Simulation summary

At the r2SCAN+rVV10 level, the tetragonal La2PS (100) surface in P4/mmm (top layer half a plane of LaS, then LaP) shows a work function of 2.20 eV.
According to r2SCAN + SOC, holes in scheelite-type ReRbO4 (remark: The holes are so heavy that they may hop rather than move in bands, which the calculation assumes) has a thermoelectric power (TEP) at 900 K with doping of 1e+18 per cubic centimetre of 909 uV/K, a thermoelectric power (TEP) at 900 K with doping of 1e+19 per cubic centimetre of 710 uV/K, a thermoelectric power (TEP) at 900 K with doping of 1e+20 per cubic centimetre of 512 uV/K and a thermoelectric power (TEP) at 900 K with doping of 1e+21 per cubic centimetre of 313 uV/K.
According to r2SCAN with HSE06 band edges, O-site N in monoclinic ZnY2O4 in C2/m (site 4i at 0.25 0 0.37, in the growth that favours it most) has a formation energy with the Fermi level at midgap of 2.17 eV.
At the r2SCAN level, orthorhombic In2Rh2Mg in Imma shows a R at λ = 450 nm of 41 %, a R at λ = 550 nm of 43 %, a R at λ = 633 nm of 54 % and a R at λ = 650 nm of 55 %.
According to r2SCAN, the cubic Rh3PrB (110) surface in Pm-3m (top layer half a plane of Rh, then PrRhB) has an isotropic part of the surface stress tensor (positive for tension) of 1.8 N/m.
According to r2SCAN, monoclinic AuAgCu2Pd in C2/m has a ρλ along the worst axis of 12.1 ×10⁻¹⁶ Ω m².
According to r2SCAN+rVV10, monoclinic C15H8BrCl2FO in Pc has a mean atoms-in-molecules (AIM) basin volume for C of 10.3 Å^3, a mean atoms-in-molecules (AIM) basin volume for H of 6.6 Å^3, a mean atoms-in-molecules (AIM) basin volume for O of 18.5 Å^3, a mean atoms-in-molecules (AIM) basin volume for Br of 34.0 Å^3, a mean atoms-in-molecules (AIM) basin volume for Cl of 29.8 Å^3 and a mean atoms-in-molecules (AIM) basin volume for F of 16.4 Å^3.
At the perturbation theory (r2SCAN) level, Ca3Cu2Zn2P4 in P-3m1 (temperature: 300, bands: hse06, carriers: electrons, doping: 19) shows an optical dielectric constant (AMSET input) of 10.6.
At the r2SCAN level, monoclinic CrHf5N6 in C2/m (remark: not the ground state) shows an average DOS within approximately ±0.4 eV of the Fermi level of 0.340 states/eV per atom, a spin polarization near the Fermi level of 12.35 % and a largest local magnetic moment (spin contribution) of 2.381 μ_B.
At the r2SCAN with HSE06 band edges level, a La-on-Li antisite defect in tetragonal La5Li5Si4N12 in P-4b2 (site 8i at 0.12 0.29 0.14, in the growth that favours it most) (remark: further charges may be stable) shows an E_f(q = +2, E_F = E_VBM) of -3.20 eV.
At the r2SCAN shifted to the HSE06 gap + SOC level, monoclinic PaAcCa2Sb4 in P2/m shows a refractive index in the long-wavelength limit of 4.06, an ε_∞ of 16.5, a 589 nm refractive index of 3.19, a Δn (long-wavelength limit) of 0.268, a 589 nm birefringence of 0.363 and a direct absorption onset at α = 1 μm⁻¹ of 0.46 eV.
According to r2SCAN, Na3LiP2O7 in C2221 has a mean atoms-in-molecules (AIM) basin volume for Na of 8.6 Å^3, a mean atoms-in-molecules (AIM) basin volume for Li of 3.0 Å^3, a mean atoms-in-molecules (AIM) basin volume for P of 2.8 Å^3 and a mean atoms-in-molecules (AIM) basin volume for O of 16.8 Å^3.
At the HSE06 level, cubic PuPa3O8 in Pm-3m shows a computed minimum vertical gap between the valence and conduction bands of 0.27 eV.
At the r2SCAN level, orthorhombic AlRh4Fe3 in Pmmm shows a magnetic moment of 1.65 Bohr magnetons per atom.
According to r2SCAN+U, triclinic Ni3MgLi3O8 in P1 has a DOS effective mass m_d* of the conduction band of 2.7 m0, a conduction-band effective DOS at 300 K of 1.1e+20 cm⁻³, an energy of the next same-spin conduction band above the lowest conduction band of 0.47 eV, an energy of the opposite-spin conduction band minimum above the CBM of 0.31 eV, an effective hole mass of 2.3 m0 and a m*_DOS,h of 3.0 m0.
At the r2SCAN with HSE06's shift level, Ag5As35Ge23Se37 glass (remark: a learned potential made the glass; this method failed a lab check: Tauc gap, between like materials) shows a computed optical band gap (Tauc) of 0.790 eV.